Computed values

Within anisotropic Eliashberg theory in r2SCAN, Li2AgIn (F-43m) is found to have a r2SCAN superconducting critical temperature from the anisotropic Eliashberg equations of 0.2 K.
Within anisotropic Eliashberg theory in r2SCAN, Pd3Cd (I4/mmm) is found to have a r2SCAN superconducting critical temperature from the anisotropic Eliashberg equations of 0.0 K.
trigonal Li2AgB (P-3m1) was studied in anisotropic Eliashberg theory in r2SCAN, where its r2SCAN superconducting critical temperature from the anisotropic Eliashberg equations equals 23.1 K.
Within anisotropic Eliashberg theory in r2SCAN, rhombohedral Zn8Al (R-3m) is found to have a r2SCAN superconducting critical temperature from the anisotropic Eliashberg equations of 0.8 K.
cubic TiPtZn2 (F-43m) was studied in anisotropic Eliashberg theory in r2SCAN, where its r2SCAN superconducting critical temperature from the anisotropic Eliashberg equations equals 0.5 K.
Within anisotropic Eliashberg theory in r2SCAN, orthorhombic LiTiNbN3 (Imm2) is found to have a r2SCAN superconducting critical temperature from the anisotropic Eliashberg equations of 17.7 K.
orthorhombic HfNbSi (Pnma) was studied in anisotropic Eliashberg theory in r2SCAN, where its r2SCAN superconducting critical temperature from the anisotropic Eliashberg equations equals 0.0 K.
Within anisotropic Eliashberg theory in r2SCAN, rhombohedral Li3B2 (R-3m) is found to have a r2SCAN superconducting critical temperature from the anisotropic Eliashberg equations of 27.1 K.
Within anisotropic Eliashberg theory in r2SCAN, CsCl-type LiTl is found to have a r2SCAN superconducting critical temperature from the anisotropic Eliashberg equations of 3.0 K.
orthorhombic YC4 (Cmcm) was studied in anisotropic Eliashberg theory in r2SCAN, where its r2SCAN superconducting critical temperature from the anisotropic Eliashberg equations equals 0.0 K.
Li2HgCd (Fm-3m) was studied in anisotropic Eliashberg theory in r2SCAN, where its r2SCAN superconducting critical temperature from the anisotropic Eliashberg equations equals 1.2 K.
tetragonal Li2ZrHgCd2 (P4/mmm) was studied in anisotropic Eliashberg theory in r2SCAN, where its r2SCAN superconducting critical temperature from the anisotropic Eliashberg equations equals 0.8 K.